{"compound": "Sn4SeS3Te4", "space_group": "Cm", "system": "+3.6% shear strain between [010] and [100]", "method": "rev-vdW-DF2", "density of states within about 0.4 eV of the Fermi energy [states/eV per atom]": 0.353, "strain energy [meV/atom]": 1.019, "σ_shear [GPa]": 0.322}
{"compound": "Rb2CaH4(001) on a Sr3SiO(010) substrate", "method": "r2SCAN+rVV10 with HSE06 band edges", "ΔEv (Rb2CaH4 relative to Sr3SiO) [eV]": -3.57, "ΔEc (Rb2CaH4 relative to Sr3SiO) [eV]": 0.177}
{"compound": "EuCo5", "space_group": "Pnma, #62", "method": "DFT-r2SCAN", "maximum on-site magnetic moment [μ_B]": 6.81, "μ0M [T]": 0.21, "abs((N_↑ − N_↓)/(N_↑ + N_↓)) at EF [%]": 58, "energy of the lowest non-ferromagnetic order relative to the ferromagnetic state [meV per magnetic atom]": -52}
{"compound": "RbBS3", "space_group": "P21/c, #14", "system": "Cl_{S}, on the 4e position, fractional coordinates 0.06, 0.7, 0.87", "method": "r2SCAN with HSE06 band edges", "remark": "further charges may be stable", "(+/−) CTL above the VBM [eV]": 1.50, "(+/−) CTL below the CBM [eV]": 1.97}
{"compound": "double perovskite Sr2MnUO6", "system": "calculated at 300 K", "method": "r2SCAN+U", "κL [W m⁻¹ K⁻¹]": 3.0, "κ_lat without phonon-isotope scattering [W m⁻¹ K⁻¹]": 3.0, "κL at 100 nm grain size [W m⁻¹ K⁻¹]": 2.3, "phonon thermal diffusivity Dph [mm²/s]": 1.2, "CV per unit volume [MJ/(m³ K)]": 2.45, "anharmonic linewidth/frequency (heat-capacity-weighted, %)": 3.4}
{"compound": "Mg2HgZn2O5", "space_group": "R3m", "system": "at 3 GPa", "method": "DFT-PBEsol", "lowest Γ-point phonon frequency excluding acoustic modes (imaginary reported as negative) [cm^-1]": 17.08}
{"compound": "Ga5N2As2Sb", "space_group": "R3m, #160", "system": "+1% equibiaxial strain in (0001)", "method": "DFT-PBEsol", "remark": "doubtful: differences from other cells or methods may come from unequal k-meshes, smearings or other settings", "lowest Γ-point phonon frequency excluding acoustic modes (imaginary reported as negative) [cm^-1]": 35.08}
{"compound": "BaCe2CoN4", "space_group": "Cmcm, #63", "method": "DFT-r2SCAN", "closest Co–N contact distance [Å]": 1.95, "closest Ce–N contact distance [Å]": 2.36, "closest Ba–N contact distance [Å]": 2.88}
{"compound": "TeSe", "space_group": "Fm-3m", "method": "r2SCAN+rVV10", "remark": "metallic, and in good metals electrons carry most of the heat", "ratio of bulk to shear moduli (K/G)": 6.60, "longitudinal elastic wave velocity (vl) [km s⁻¹]": 3.57, "transverse wave speed cT [km s⁻¹]": 1.27, "average acoustic velocity [km s⁻¹]": 1.44, "ΘD [K]": 143, "κ_min [W m⁻¹ K⁻¹]": 0.38}
{"compound": "ZnSnBi2", "space_group": "I-42d, #122", "system": "-1.5% uniaxial deformation along [001]", "method": "DFT-PBEsol", "remark": "without LO-TO splitting", "highest Γ-point phonon frequency [cm^-1]": 170}
{"compound": "LaPd2Al5", "space_group": "Immm, #71", "method": "DFT-r2SCAN", "lightness (L*)": 81, "a*": -2, "CIELAB b* (+ yellow, − blue)": 1, "metric chroma C*ab": 2}
{"compound": "ErZrCo2", "space_group": "Fm-3m, #225", "system": "-3% equibiaxial strain in (110)", "method": "DFT-PBEsol", "largest atomic spin magnetic moment [μ_B]": 2.616, "avg. in-plane stress (+ = tension) [GPa]": -6.226}
{"compound": "CaZnPH", "space_group": "P63mc, #186", "method": "DFT-r2SCAN", "CBM effective mass [m_0]": 0.40}
{"compound": "ZnCoSi2O6", "space_group": "C2/c, #15", "method": "r2SCAN+U", "electron density-of-states effective mass [m_0]": 20, "effective DOS Nc (T = 300 K) [per cm³]": 2.2e+21, "energy separation to the next conduction band of the same spin [eV]": 0.00, "hole effective mass [m_0]": 17, "hole density-of-states effective mass [m_0]": 13, "effective valence band density of states (300 K) [per cm³]": 1.2e+21}
{"compound": "Ge5Te6", "space_group": "R-3m, #166", "method": "PBEsol+SOC", "superconducting energy gap [meV]": 0.31, "relative variation of the superconducting energy gap Δ [%]": 42, "London length λL [nm]": 70, "coherence length [nm]": 200, "electronic heat capacity coefficient renormalised by electron-phonon coupling [mJ/(K² mol of formula units)]": 24, "DOS at EF summed over both spin channels [per eV per atom]": 0.55}
{"compound": "Li2YSc3S6", "space_group": "C2/m, #12", "method": "DFT-r2SCAN", "closest Sc–S contact distance [Å]": 2.58, "closest Li–S contact distance [Å]": 2.65, "closest Y–S contact distance [Å]": 2.70}
{"compound": "CaLa5Se6", "space_group": "C2/m, #12", "method": "r2SCAN+rVV10", "ε′(633 nm)": 0.06, "ε2 at 633 nm": 2.5}
{"compound": "BaLaCuS3", "space_group": "Cmcm, #63", "method": "r2SCAN+rVV10", "shear modulus [GPa]": 21.2, "E [GPa]": 56.2, "ν": 0.32, "calculated density [g/cm³]": 4.87, "bulk modulus of elasticity [GPa]": 52.8, "elastic anisotropy index Aᵁ": 5.2}
{"compound": "InVSbF6", "space_group": "P3, #143", "method": "DFT-HSE06", "largest magnitude of the magnetisation integrated over one V-centred atomic sphere [μ_B]": 2.23}
{"compound": "RbK2P", "space_group": "Fm-3m", "system": "(110) surface, 8.4 Å film", "method": "HISS", "surface electron affinity (EA) [eV]": 2.1}
{"compound": "CuPdF5", "space_group": "C2/c", "method": "r2SCAN+rVV10", "total magnetic moment per atom [Bohr magnetons per atom]": 0.3}
{"compound": "Cs4Na2Li2TeSe3", "space_group": "Fmm2, #42", "system": "under 1.5 GPa pressure", "method": "DFT-PBEsol", "remark": "without LO-TO splitting", "highest Γ-point phonon frequency [cm^-1]": 306}
{"compound": "W6Mn7", "space_group": "R-3m, #166", "method": "DFT-r2SCAN", "highest spin moment in any atom-centred sphere [μ_B]": 2.64}
{"compound": "Ba2Ag2NiO2Se2", "space_group": "I4/mmm, #139", "method": "DFT-HSE06", "theoretical band-gap energy [eV]": 1.5}
{"compound": "Pd3Sr in contact with a-HfO2", "method": "DFT-r2SCAN", "remark": "a learned potential made the glass; this method failed a lab check: effective work function on HfO₂", "EWF [eV]": 4.060}
{"compound": "Zr4GaZnC2", "space_group": "P-6m2, #187", "method": "DFT-PBEsol", "theoretical band-gap energy [eV]": 0.0}
{"compound": "theta-Al2O3", "system": "C_{O}, atomic position 4i: 0.5, 0, 0.76", "method": "DFT-HSE06", "remark": "further charges may be stable", "free-to-bound emission linewidth at 300 K (hole capture in charge state -1) [eV]": 0.80}
{"compound": "VRu2Ir2", "space_group": "C2/c, #15", "method": "DFT-r2SCAN", "total magnetic moment per atom [Bohr magnetons per atom]": 0.0}
{"compound": "CdY2Ag", "space_group": "P4/mmm, #123", "system": "+2.4% equibiaxial strain in (001)", "method": "mBEEF", "volume [Å^3/atom]": 26}
{"compound": "Hf2Be17", "space_group": "P63/mmc, #194", "method": "DFT-r2SCAN", "electronic density of states N(EF) with SO coupling [per eV per atom]": 0.13, "SOC-corrected cohesive energy [eV atom⁻¹]": 4.28}
{"compound": "β-AgAlO2", "system": "N_{O}, Wyckoff position 4a (0.12, 0.17, 0.44)", "method": "r2SCAN with HSE06 band edges", "zero-phonon line (ZPL) for hole capture at q = -1 [eV]": 2.01, "reorganisation energy λ for hole capture by a centre of charge -1 [eV]": 0.49, "average phonon energy ⟨ħω⟩ for hole trapping at a defect of charge -1 [meV]": 58, "lower bound on the Huang–Rhys factor S for hole capture in charge state -1": 8.4, "classical barrier for nonradiative hole capture in charge state -1 [eV]": 1.18, "photoluminescence peak energy for radiative recombination of a valence-band hole with the defect in charge state -1 [eV]": 1.52}
{"compound": "SrMgFe2Ti2(PO4)6", "space_group": "R3, #146", "method": "r2SCAN+U", "maximum on-site magnetic moment [μ_B]": 4.04, "μ0M [T]": 0.00, "energy of the lowest non-ferromagnetic order relative to the ferromagnetic state [meV per magnetic atom]": -18}